{"compound": "orthorhombic PtVO4", "space_group": "Cmmm", "method": "r2SCAN+U", "unit-cell volume [Å³]": 124.3, "number of atoms in the cell": 12, "volume per atom [Å³]": 10.36}
{"compound": "RaPd2Sn", "space_group": "Pmmn", "method": "DFT-r2SCAN", "unit-cell volume (Z = 2) [Å³]": 216.7}
{"compound": "tetragonal AgAuCaGeTe4", "space_group": "I-4", "method": "PET-MAD-S 1.6 (machine-learned potential)", "unit-cell volume [Å³]": 544.1, "number of atoms in the cell": 16}
{"compound": "rhombohedral SrGeF", "space_group": "R-3m", "method": "DFT-r2SCAN", "unit-cell volume (hexagonal axes) [Å³]": 375.9, "number of formula units Z": 6}
{"compound": "monoclinic GeWO4", "space_group": "P2/c", "method": "r2SCAN+rVV10", "unit-cell volume (Z = 2) [Å³]": 162.5}
{"compound": "monoclinic FeVO4", "space_group": "Cc", "method": "r2SCAN+U", "unit-cell volume [Å³]": 250.8, "number of atoms in the cell": 24}
{"compound": "tetragonal Na4Sr5Mn2Te9", "space_group": "I4/mmm", "method": "DFT-r2SCAN", "unit-cell volume (Z = 2) [Å³]": 1339}
{"compound": "monoclinic (H3O)Ga(H5O2)F5·2H2O", "space_group": "Pc", "method": "r2SCAN+rVV10", "unit-cell volume (46 atoms) [Å³]": 381.3}